DFT results

Crystal	Symmetry	Functional	Result
Ga₃In₂P₅	R3m	SevenNet-l3i5 (machine-learned potential)	unit-cell volume (hexagonal axes) 691.4 Å³; number of formula units Z 3
NpCuPO	P4/nmm	DFT-PBEsol	unit-cell volume 111.1 Å³; number of formula units Z 2